Q: What does PET-OMat-S (machine-learned potential) give for CuInSSe (Cc)?
A: The cell volume (16 atoms) is 375.3 Å³.

Q: What does optB88-vdW give for HgTe (P3221)?
A: The unit cell volume (6 atoms) is 193.1 Å³.

Q: What does r2SCAN give for Y₂O₃ (I-42d)?
A: The unit cell volume is 304.0 Å³ and the number of atoms in the cell is 20.

Task: estimate the r2SCAN+rVV10 result for CdZn2Sn3N6 (Pna21).
Answer: conventional cell volume (48 atoms) 674.4 Å³

Q: What does GFN1-xTB (tight binding) give for fluorite-type CoSi2 (Fm-3m)?
A: The unit cell volume is 164.1 Å³ and the number of formula units Z is 4.

Task: estimate the r2SCAN+rVV10 result for breithauptite (NiSb).
Answer: unit-cell volume 67.68 Å³ and number of atoms in the cell 4

Task: estimate the PET-OMat-S (machine-learned potential) result for KCoTe₂ (R3m).
Answer: volume of the unit cell (hexagonal axes) 322.9 Å³ and number of formula units Z 3

Task: estimate the PBEsol result for MoGaO₄ (I4₁md).
Answer: volume of the unit cell (Z = 4) 253.4 Å³

Q: What does r2SCAN give for Mg7In2 (P-31m)?
A: The unit cell volume is 204.7 Å³ and the number of atoms in the cell is 9.

Task: estimate the r2SCAN result for AgCd2GaO4 (Fmm2).
Answer: unit cell volume 478.8 Å³ and number of atoms in the cell 32

Q: What does r2SCAN give for Ir₆BeSn₅B (P-62m)?
A: The unit cell volume is 215.2 Å³ and the number of formula units Z is 1.

Task: estimate the HSE06 result for YScCS (R3m).
Answer: unit-cell volume (hexagonal axes, 12 atoms) 204.0 Å³

Q: What does LDA give for Ge₂Sb₂Se₅ (Cm)?
A: The unit cell volume (18 atoms) is 442.3 Å³.

Task: estimate the PBEsol result for Ge₄Si (Imma).
Answer: cell volume 446.9 Å³ and number of formula units Z 4

Q: What does r2SCAN+rVV10 give for Na₂NpI₆ (R-3)?
A: The unit cell volume (hexagonal axes) is 1062 Å³, the number of formula units Z is 3 and the volume per atom is 39.33 Å³.

Q: What does HSE06 give for kagome FeGe?
A: The conventional cell volume is 93.55 Å³ and the number of formula units Z is 3.

Task: estimate the r2SCAN+rVV10 result for GeSb₂Se₆ (P-1).
Answer: unit cell volume 507.8 Å³ and number of atoms in the cell 18

Q: What does SCAN give for InGaN₂ (P3m1)?
A: The unit cell volume is 107.6 Å³ and the number of formula units Z is 2.

Q: What does rigid-ion Morse (force field) give for BaSrTi₂O₆ (P4mm) (remark: doubtful)?
A: The unit cell volume is 124.5 Å³ and the number of atoms in the cell is 10.

Task: estimate the r2SCANh result for LiAlH4 (Pnc2).
Answer: volume of the unit cell 99.96 Å³ and number of formula units Z 2

Task: estimate the r2SCAN result for Y₃PdIn₃Ge₂ (P-62m).
Answer: cell volume V 200.2 Å³ and number of formula units Z 1

Q: What does r2SCAN give for Ra2HoTaO6 (Fm-3m)?
A: The unit cell volume is 617.6 Å³ and the number of formula units Z is 4.

Q: What does AM05 give for Si-XII?
A: The unit cell volume (hexagonal axes) is 428.6 Å³ and the number of atoms in the cell is 24.

Task: estimate the MACE-MPA-0 (machine-learned potential) result for Pt₇Ag (Fm-3m).
Answer: unit-cell volume 503.3 Å³ and number of formula units Z 4

Q: What does rSCAN give for Ge₃S₂Se (Immm)?
A: The cell volume V is 245.8 Å³ and the number of atoms in the cell is 12.

Q: What does PBEsol give for Zr₂AuZn (P4mm)?
A: The volume of the unit cell is 75.16 Å³, the number of atoms in the cell is 4 and the volume per atom is 18.79 Å³.

Q: What does r2SCAN+rVV10 give for GdSI (Pmmn)?
A: The cell volume V (Z = 2) is 209.3 Å³.

Q: What does PBE+U give for Gd₂RhGa₈ (P4/mmm)?
A: The unit cell volume (Z = 1) is 211.9 Å³.

Task: estimate the rigid-ion Morse (force field) result for SnSiO₄ (I-4m2).
Answer: unit cell volume 133.0 Å³ and number of formula units Z 2

Task: estimate the r2SCAN result for MgZrRh2 (P63/mmc).
Answer: unit cell volume (Z = 2) 136.6 Å³

Task: estimate the r2SCAN+U result for AgBiCuF₆ (C2/c).
Answer: cell volume V (36 atoms) 550.4 Å³

Task: estimate the r2SCAN result for In₃Al₂P₄As (R3m).
Answer: unit cell volume (hexagonal axes, 30 atoms) 720.5 Å³